Simulation summary

Within PBEsol, BaTaNbO6 (Cm) (-0.75% uniaxial strain along [001]) is found to have a lowest Γ-point phonon frequency excluding acoustic modes (imaginary reported as negative) of 79.54 cm-1, an average ε∞ of 4.101 and an orientationally averaged refractive index in the long-wavelength limit of 2.025.

Within PET-OMAD-S+D3(BJ) (machine-learned potential), InGa4PAs4 (R3m, no. 160) ((0001) biaxial strain, ε = +1.5%) is found to have a lowest Γ-point phonon frequency excluding acoustic modes (imaginary reported as negative) of 33.55 cm-1.

CsRb2BiF6 (R3) (-0.5% biaxial strain in the (0001) plane) was studied in r²SCAN, where its lowest Γ-point phonon frequency excluding acoustic modes (imaginary reported as negative) equals 62.15 cm-1, its average ε∞ equals 2.177, its orientationally averaged refractive index in the long-wavelength limit equals 1.476 and its birefringence n∥ − n⊥ relative to the optic axis equals -0.016.

Within rev-vdW-DF2, δ-tungsten monocarbide (uniaxial strain ε = +0.8% along [0001]) is found to have a lowest Γ-point phonon frequency excluding acoustic modes (imaginary reported as negative) of 571.9 cm-1.

Within r²SCAN, RbSnGaF6 (P1) (remark: doubtful) is found to have a lowest Γ-point phonon frequency excluding acoustic modes (imaginary reported as negative) of 28.19 cm-1, an average ε∞ of 2.440 and an orientationally averaged refractive index in the long-wavelength limit of 1.562.

Within MACE-MPA-0 (machine-learned potential), Mg4SnO5 (I4, no. 79) is found to have a lowest Γ-point phonon frequency excluding acoustic modes (imaginary reported as negative) of 137.8 cm-1.

CdZn3Te4 (P-4m2) was studied in LDA, where its lowest Γ-point phonon frequency excluding acoustic modes (imaginary reported as negative) equals 36.47 cm-1.

Within PBEsol, Ge2SiN4 (Imma, no. 74) ((001) biaxial strain, ε = -2.25%) is found to have a lowest Γ-point phonon frequency excluding acoustic modes (imaginary reported as negative) of 166.8 cm-1, an average κL at 300 K of 65.69 W m-1 K-1 and a direction-averaged lattice contribution to the thermal conductivity at 300 K with every element isotopically pure of 71.05 W m-1 K-1.

Within r²SCAN, lithium platinate (Li2PtO3) (C2/m, no. 12) is found to have a lowest Γ-point phonon frequency excluding acoustic modes (imaginary reported as negative) of 153.5 cm-1, an average ε∞ of 5.041 and an orientationally averaged refractive index in the long-wavelength limit of 2.245.

W2IrNi (Pmm2, no. 25) (+3% axial strain along [100] at fixed cross-section) was studied in r²SCAN, where its lowest Γ-point phonon frequency excluding acoustic modes (imaginary reported as negative) equals 87.67 cm-1.

Within PET-OMat-S (machine-learned potential), Y2In2AlN5 (R-3m, no. 166) is found to have a lowest Γ-point phonon frequency excluding acoustic modes (imaginary reported as negative) of 72.50 cm-1.

Within PET-MAD-S 1.6 (machine-learned potential), Hf2Nb2B3 (C2/m, no. 12) is found to have a lowest Γ-point phonon frequency excluding acoustic modes (imaginary reported as negative) of 124.6 cm-1.

ZrSnPtS6 (P3m1) (+1.5% shear strain between [11-20] and [1-100]) was studied in rVV10, where its lowest Γ-point phonon frequency excluding acoustic modes (imaginary reported as negative) equals 25.62 cm-1.

Hf2Ti2O (P4/mmm, no. 123) (uniaxial strain ε = +2% along [110]) was studied in rev-vdW-DF2, where its lowest Γ-point phonon frequency excluding acoustic modes (imaginary reported as negative) equals 117.1 cm-1.

Within PBEsol, TiTaC (R3m) is found to have a lowest Γ-point phonon frequency excluding acoustic modes (imaginary reported as negative) of 204.5 cm-1.

Within r²SCAN, Co2PdPt5 (I4/mmm, no. 139) (+2.4% axial strain along [001] at fixed cross-section) is found to have a lowest Γ-point phonon frequency excluding acoustic modes (imaginary reported as negative) of 59.02 cm-1.

ordered CdS0.8Te0.2 (R3m, no. 160) was studied in PET-MAD-S 1.6 (machine-learned potential), where its lowest Γ-point phonon frequency excluding acoustic modes (imaginary reported as negative) equals 25.00 cm-1, its average κL at 300 K equals 4.572 W m-1 K-1, its κL perpendicular to c at 300 K equals 5.220 W m-1 K-1, its c-axis lattice thermal conductivity at 300 K equals 3.277 W m-1 K-1 and its direction-averaged lattice contribution to the thermal conductivity at 300 K with every element isotopically pure equals 4.705 W m-1 K-1.

RbSeO4 (P-1, no. 2) (using the KSeO4 cell parameters) was studied in r²SCAN, where its lowest Γ-point phonon frequency excluding acoustic modes (imaginary reported as negative) equals 36.54 cm-1.

TiNH (F-43m, no. 216) (sheared by +3% between the [001] and [110] axes) was studied in PBEsol, where its lowest Γ-point phonon frequency excluding acoustic modes (imaginary reported as negative) equals 179.0 cm-1.

Within PBEsol, InGa4P2As3 (R3m, no. 160) is found to have a lowest Γ-point phonon frequency excluding acoustic modes (imaginary reported as negative) of 41.03 cm-1.

Within PBEsol, SrAg2Au (R3m, no. 160) is found to have a lowest Γ-point phonon frequency excluding acoustic modes (imaginary reported as negative) of 49.99 cm-1, a basal-plane ρe-ph at 300 K of 9.588 uOhm cm, a phonon contribution to the c-axis resistivity at 300 K of 30.14 uOhm cm, an electron-phonon coupling constant λ of 0.307 and a conduction-electron mean free path at 300 K of 13.23 nm.

Within r²SCAN, orthorhombic lanthanum lutetium oxide ((001) biaxial strain, ε = -1%) is found to have a lowest Γ-point phonon frequency excluding acoustic modes (imaginary reported as negative) of 74.07 cm-1, an average ε∞ of 4.376 and an orientationally averaged refractive index in the long-wavelength limit of 2.092.

MgCdO2 (R3m) (at 2 GPa) was studied in r²SCAN, where its lowest Γ-point phonon frequency excluding acoustic modes (imaginary reported as negative) equals 83.67 cm-1.

Eu4AgAs (Cmmm) was studied in r²SCAN+D3(BJ), where its lowest Γ-point phonon frequency excluding acoustic modes (imaginary reported as negative) equals 53.02 cm-1.